Calculations on MgGeBr4 (space group R-3m) with HSE06+D3 yield a net magnetic moment of 0.00 μB/atom.